| formula | space group | functional | remark | total magnetic moment [μB/formula unit] |
|---|---|---|---|---|
| B2 CoAl | Pm-3m | vdW-DF3-opt2 | - | 0.00 |
| Y2NiO4 | #139 | HSE06 | - | 0.00 |
| CsAlTa8SiTe8 | P4 | r²SCAN+rVV10 | - | 0.00 |
| Eu3(PO4)2 | P-3 | r2SCAN | the magnetic order is undecided | 21.00 |
| SmAgSb2 | #129 | PBEsol | 4f moments left out | 0.00 |
| LaTi2N2 | Immm | r2SCAN | - | 0.00 |
| orthorhombic EuF3 | - | vdW-DF3-opt2 | - | 6.0 |
| In2Ga | #12 | r²SCAN+rVV10 | - | 0.00 |
| Sc4In3Al | P4/mmm | vdW-DF-cx | the magnetic order is undecided | 0.00 |
| FeCo6Ni2 | #71 | r2SCAN | doubtful: two programs disagree under PBEsol; another spin order may be lower | 15.15 |
| VSb3S6 | #11 | r²SCAN+rVV10 | - | 0.00 |
| NaCrHfS4 | #10 | r2SCAN | - | 0.00 |
| Ti4MoB2HTe | #12 | r2SCAN | - | 0.00 |
| In6IrO12 | #148 | r²SCAN+rVV10 | - | 0.00 |
| NaZnAsO4 | #173 | r²SCAN+rVV10 | - | 0.00 |
| Sc2FeAuC | P4/mmm | r2SCAN | - | 0.00 |
| Be3AlAsTe3 | P3m1 | r²SCAN+rVV10 | - | 0.00 |
| Y2Te2S | R-3m | rev-vdW-DF2 | - | 0.00 |
| LiMg2Pd2 | I4/mmm | r2SCAN | - | 0.00 |
| Ba2VGa3O8 | P21 | r2SCAN | another spin order may be lower | 2.00 |
| Li3AuCr2O6 | #12 | PBE+U | - | 0.00 |
| Ba5Co5O14 | #164 | r2SCAN | - | 11.00 |
| LiCo2CrO4 | C2/c | r²SCAN+U | - | 9.00 |
| KAg3Cd(CN)6 | #149 | r2SCAN | - | 0.00 |
| Mn3WO6 | #146 | r2SCAN | - | 0.00 |
| V2AlO4 | #74 | r2SCAN | other calculations of this phase find no net moment | 5.00 |
| VWO4 | #7 | r²SCAN+U+rVV10 | - | 3.0 |
| Cu3VO3 | #147 | r²SCAN+U | - | 0.00 |
| Mn2SeTe | P3m1 | r2SCAN | not the ground state | 10.0 |
| tetragonal rutile VO2 | - | r2SCAN | - | 1.00 |
| HoBi2RhO6 | #146 | r2SCAN | 4f moments left out | 0.00 |
| LuCo3 | R-3m | LAK | - | 4.74 |